First-principles data

- ThCr2Si2-type BaZn2As2: r2SCAN unit-cell volume (10 atoms) 230.4 Å³, volume per atom 23.04 Å³
- In4NSb3 (P3m1): SG4 cell volume V (Z = 1) 234.4 Å³, volume per atom 29.29 Å³